Computed values

Q: What does rVV10 give for Ge7 O8 Sn1 (#8)?
A: The cell volume is 547.3 Å³, the number of formula units Z is 2 and the volume per atom is 17.10 Å³.

Task: estimate the DFT (r2SCAN) result for Ga1 N2 Pd1 Ti6 (#225).
Answer: cell volume (Z = 4) 548.0 Å³

Q: What does DFT (r2SCAN) give for K2OsO2Cl4 (I4/mmm)?
A: The cell volume (Z = 2) is 426.2 Å³.

Q: What does DFT (PBEsol) give for TiNb2Al (P4/mmm)?
A: The cell volume (4 atoms) is 66.57 Å³.

Task: estimate the r2SCAN+U result for BiV5O10 (P1).
Answer: cell volume (64 atoms) 730.9 Å³

Q: What does DFT-LDA give for Cu2 Li3 O6 Sb1 (#12)?
A: The cell volume (24 atoms) is 223.8 Å³.

Q: What does hybrid DFT (HSE06) give for HgO (R3m)?
A: The cell volume (hexagonal axes, Z = 9) is 316.1 Å³.

Task: estimate the MACE-MPA-0 (machine-learned potential) result for cesium chlorostannate (Cs2SnCl6) (#139).
Answer: cell volume 623.3 Å³, number of formula units Z 2 and volume per atom 34.63 Å³

Q: What does AM05 give for Mg1 Pb2 S3 (#156)?
A: The cell volume (Z = 2) is 359.9 Å³.

Q: What does MACE-MPA-0 (machine-learned potential) give for Ag1 Co2 Sn1 (#216)?
A: The cell volume (16 atoms) is 242.0 Å³.

Task: estimate the DFT (r2SCAN) result for ordered ZnS0.25Se0.25Te0.5 (#8).
Answer: cell volume (16 atoms) 396.3 Å³

Q: What does r2SCAN+rVV10 give for Bi2 La3 Ni2 O4 (#139)?
A: The cell volume is 420.4 Å³, the number of formula units Z is 2 and the volume per atom is 19.11 Å³.